{"compound": "Ba3NiOs2O9", "space_group": "#164", "method": "r2SCAN+U", "volume of the unit cell (Z = 1) [Å³]": 196.2}
{"compound": "PbSnCl4", "space_group": "#129", "method": "r2SCAN+rVV10", "volume of the unit cell (12 atoms) [Å³]": 310.7}
{"compound": "orthorhombic magnesium silicon nitride", "method": "MACE-MPA-0 (machine-learned potential)", "volume of the unit cell (Z = 4) [Å³]": 173.8}
{"compound": "CsAu2P", "space_group": "#63", "method": "N12", "volume of the unit cell (Z = 4) [Å³]": 507.6}
{"compound": "normal spinel magnesium orthotitanate", "method": "GGA-PBEsol", "volume of the unit cell (56 atoms) [Å³]": 588.4}
{"compound": "InTe", "space_group": "R3m", "method": "PBE+D3(BJ)", "volume of the unit cell (hexagonal axes, 12 atoms) [Å³]": 422.1}
{"compound": "CdZnTe2", "space_group": "Cm", "method": "bond-order (force field)", "volume of the unit cell (16 atoms) [Å³]": 489.5}
{"compound": "Ni4Pd4Cu", "space_group": "I4/mmm", "method": "r²SCAN", "volume of the unit cell [Å³]": 228.2, "number of atoms in the cell": 18, "volume per atom [Å³]": 12.68}
{"compound": "Lu2O2Se (lutetium oxyselenide)", "space_group": "#139", "method": "r2SCAN+rVV10", "volume of the unit cell (10 atoms) [Å³]": 163.4}
{"compound": "Mg4Pt5ZnGe5", "space_group": "#119", "method": "r²SCAN", "volume of the unit cell [Å³]": 544.5, "number of formula units Z": 2, "volume per atom [Å³]": 18.15}
{"compound": "AuAg3", "space_group": "#166", "method": "PET-OMAD-S (machine-learned potential)", "volume of the unit cell (hexagonal axes, Z = 3) [Å³]": 200.1}
{"compound": "alpha-molybdenum diboride", "method": "r²SCAN", "volume of the unit cell [Å³]": 26.27, "number of atoms in the cell": 3}
{"compound": "YRh2GaSn", "space_group": "#129", "method": "GGA-PBEsol", "volume of the unit cell [Å³]": 189.5, "number of atoms in the cell": 10}
{"compound": "Cu4Mg5S7", "space_group": "P-3m1", "method": "r²SCAN", "volume of the unit cell (16 atoms) [Å³]": 259.5}
{"compound": "Ca3TeO6 (calcium orthotellurate)", "space_group": "#146", "method": "r²SCAN", "volume of the unit cell (hexagonal axes, 30 atoms) [Å³]": 401.4, "volume per atom [Å³]": 13.38}
{"compound": "ZrRuZn", "space_group": "P-62m", "method": "PET-OMat-S (machine-learned potential)", "volume of the unit cell [Å³]": 152.3, "number of atoms in the cell": 9, "volume per atom [Å³]": 16.92}
{"compound": "LiZnP", "space_group": "F-43m", "method": "r2SCAN+rVV10", "volume of the unit cell (Z = 4) [Å³]": 183.8}
{"compound": "SiB6 (silicon hexaboride)", "space_group": "#221", "method": "HSE", "volume of the unit cell (Z = 1) [Å³]": 69.63, "volume per atom [Å³]": 9.947}
{"compound": "CoNi3Cu4", "space_group": "#115", "method": "GGA-PBEsol", "volume of the unit cell [Å³]": 86.66, "number of formula units Z": 1}
{"compound": "Sc2W7In", "space_group": "#129", "method": "GGA-PBE", "volume of the unit cell (Z = 2) [Å³]": 359.4}
{"compound": "ScCoRu", "space_group": "Imma", "method": "revTPSS", "volume of the unit cell [Å³]": 174.7, "number of formula units Z": 4}
{"compound": "Ge4Sn", "space_group": "C2/m", "method": "PET-OMat-S (machine-learned potential)", "volume of the unit cell [Å³]": 526.6, "number of formula units Z": 4}
{"compound": "RhIr3Si2", "space_group": "#11", "method": "r²SCAN", "volume of the unit cell [Å³]": 160.4, "number of atoms in the cell": 12}
{"compound": "Hg2SeTe", "space_group": "#156", "method": "GGA-PBEsol", "volume of the unit cell [Å³]": 126.7, "number of formula units Z": 1}
{"compound": "V2MoO8", "space_group": "#7", "method": "r2SCAN+rVV10", "volume of the unit cell [Å³]": 283.4, "number of atoms in the cell": 22}
{"compound": "Y2InGa9", "space_group": "#123", "method": "r²SCAN", "volume of the unit cell [Å³]": 234.8, "number of formula units Z": 1}
{"compound": "K2Li3I5", "space_group": "#12", "method": "r²SCAN", "volume of the unit cell [Å³]": 698.5, "number of formula units Z": 2, "volume per atom [Å³]": 34.92}
{"compound": "RbBS2", "space_group": "#167", "method": "r²SCAN", "volume of the unit cell (hexagonal axes) [Å³]": 1984, "number of atoms in the cell": 72, "volume per atom [Å³]": 27.56}
{"compound": "AuCuSn2", "space_group": "#187", "method": "GGA-PBEsol", "volume of the unit cell (Z = 2) [Å³]": 162.8}
{"compound": "Pt5Zn", "space_group": "P4/mmm", "method": "r2SCAN+SOC", "volume of the unit cell [Å³]": 89.54, "number of atoms in the cell": 6, "volume per atom [Å³]": 14.92}
{"compound": "CoNiAg14", "space_group": "#65", "method": "EAM (force field)", "volume of the unit cell [Å³]": 525.6, "number of formula units Z": 2}
{"compound": "Ni2SnSb", "space_group": "#187", "method": "r²SCAN", "volume of the unit cell [Å³]": 68.00, "number of atoms in the cell": 4}